DFT results

* aluminum chloride AlCl₃ (C2/m, #12): GGA-PBEsol cell volume 387.0 Å³, number of formula units Z 4
* lanthanum lutetium fluoride LaLuF₆ (P2₁/m, #11): r²SCAN unit cell volume 206.1 Å³, number of formula units Z 2, volume per atom 12.88 Å³
* LiCdTeI (R3m): LDA cell volume V (hexagonal axes, Z = 3) 380.1 Å³, volume per atom 31.67 Å³
* MnPd4Ni (P-1): r²SCAN (remark: doubtful) unit-cell volume (Z = 1) 85.80 Å³
* cesium thallium thulium chloride CsTl₂TmCl₆ (R3, #146): r²SCAN+rVV10 volume of the unit cell (hexagonal axes, Z = 3) 1007 Å³, volume per atom 33.58 Å³
* TiFe2Zn20 (Fd-3m): r²SCAN-L volume of the unit cell (Z = 8) 2608 Å³, volume per atom 14.17 Å³
* Ru2Si3 (P-3m1): r²SCAN cell volume V (5 atoms) 69.97 Å³
* HfMo3Zr2C2N4 (Amm2): PET-OMat-S (machine-learned potential) unit cell volume 271.0 Å³, number of formula units Z 2, volume per atom 11.29 Å³
* Sc₂RuNi intermetallic (P4/mmm, #123): SevenNet-0 (machine-learned potential) unit-cell volume 65.42 Å³, number of atoms in the cell 4
* In4P3Sb (R3m): GGA-PBEsol unit cell volume (hexagonal axes) 661.1 Å³, number of formula units Z 3
* 8H-ZnS (P63mc): Stillinger-Weber (force field) unit cell volume (Z = 8) 316.0 Å³, volume per atom 19.75 Å³
* magnesium yttrium tin oxide MgY₂SnO₆ (R-3, #148): OFR2 volume of the conventional unit cell (hexagonal axes, 30 atoms) 371.7 Å³
* TaWFe₄ intermetallic (P-3m1, #164): GGA-PBE cell volume V (Z = 2) 151.6 Å³
* Pt₂CuAl intermetallic (Pmmm, #47): HSE cell volume V 55.06 Å³, number of atoms in the cell 4
* orthorhombic Ca₂Si: r²SCAN unit cell volume 330.5 Å³, number of formula units Z 4
* Te2MoO9 (Cmmm): GGA-PBE unit cell volume (Z = 2) 363.1 Å³